HfSn3SSe7 (P3m1), -1.2% biaxial strain in the (0001) plane by r2SCAN+D3(BJ) -> lowest zone-centre optic mode frequency (negative when imaginary) 14.52 cm-1
HgSn4SeTe4 (No. 107), on the lattice of PbSn4SeTe4 by GGA-PBEsol (remark: doubtful: the cells may differ in a second way, such as a distortion that only some of them made, so their differences needn't come from the stated change) -> lowest zone-centre optic mode frequency (negative when imaginary) -60.73 cm-1
ordered Sr0.5Ca0.5Fe2Ge2 (No. 65) by GGA-PBEsol -> lowest zone-centre optic mode frequency (negative when imaginary) 47.40 cm-1
Y2AsTe (No. 160) by GGA-PBEsol -> lowest zone-centre optic mode frequency (negative when imaginary) 111.8 cm-1, phonon-limited basal-plane resistivity at 300 K 25.45 micro-ohm cm, phonon-limited resistivity along the c axis at 300 K 167.6 micro-ohm cm, dimensionless electron–phonon coupling λ_el-ph 0.247, electron mean free path at 300 K 6.593 nm
V2RhC (vanadium rhodium carbide) (No. 160) by GGA-PBEsol -> lowest zone-centre optic mode frequency (negative when imaginary) 101.2 cm-1, phonon-limited basal-plane resistivity at 300 K 18.94 micro-ohm cm, phonon-limited resistivity along the c axis at 300 K 49.73 micro-ohm cm, dimensionless electron–phonon coupling λ_el-ph 0.412, electron mean free path at 300 K 4.990 nm
TiV2SiC4 (No. 156), on the lattice of TiMo2SiC4 by HSE06 hybrid DFT -> lowest zone-centre optic mode frequency (negative when imaginary) 135.7 cm-1
ordered Mg0.25Cd0.75Te (No. 160) by GGA-PBEsol -> lowest zone-centre optic mode frequency (negative when imaginary) 23.28 cm-1, isotropic average of the lattice thermal conductivity tensor at 300 K 4.572 W m⁻¹ K⁻¹, lattice thermal conductivity perpendicular to the c axis at 300 K 4.974 W m⁻¹ K⁻¹, isotopically pure lattice thermal conductivity κ_pure at 300 K, averaged over x, y and z 4.656 W m⁻¹ K⁻¹
BAl2P2As (No. 119) by GGA-PBEsol -> lowest zone-centre optic mode frequency (negative when imaginary) 91.80 cm-1